Calculated properties

DFT (r2SCAN) predicts that CsTi3O(PO4)(P2O7)2 (space group Cm) has a maximum longitudinal piezoelectric stress coefficient of 0.24 C/m2, a max. longitudinal piezo coefficient d of 3.1 pC/N, a largest shear component of the piezoelectric strain tensor of 8.3 pC/N, a hydrostatic charge coefficient dh (absolute value) of 0.4 pC/N, a largest longitudinal open-circuit electric field per unit uniaxial stress of 27.9 mV m/N and a maximum thickness-mode electromechanical coupling coefficient k_t² of 0.3 %. DFT (r2SCAN) gives Al5As2PSe3 (space group Pmm2) a maximum longitudinal piezoelectric stress coefficient of 0.16 C/m2, a max. longitudinal piezo coefficient d of 2.1 pC/N, a largest shear component of the piezoelectric strain tensor of 5.0 pC/N, a hydrostatic charge coefficient dh (absolute value) of 0.7 pC/N, a largest longitudinal open-circuit electric field per unit uniaxial stress of 26.8 mV m/N and a maximum thickness-mode electromechanical coupling coefficient k_t² of 0.3 %. DFT (r2SCAN) predicts that BaHfGe2O7 (space group C2) has a maximum longitudinal piezoelectric stress coefficient of 0.42 C/m2, a max. longitudinal piezo coefficient d of 4.9 pC/N, a largest shear component of the piezoelectric strain tensor of 14.7 pC/N, a hydrostatic charge coefficient dh (absolute value) of 3.6 pC/N, a largest longitudinal open-circuit electric field per unit uniaxial stress of 42.4 mV m/N and a maximum thickness-mode electromechanical coupling coefficient k_t² of 1.5 %. DFT (r2SCAN) gives yttrium oxytungstate (Y₂WO₆) (space group No. 19) a maximum longitudinal piezoelectric stress coefficient of 0.29 C/m2, a max. longitudinal piezo coefficient d of 2.3 pC/N, a largest shear component of the piezoelectric strain tensor of 10.7 pC/N, a hydrostatic charge coefficient dh (absolute value) of 0.0 pC/N, a largest longitudinal open-circuit electric field per unit uniaxial stress of 14.3 mV m/N and a maximum thickness-mode electromechanical coupling coefficient k_t² of 0.2 %.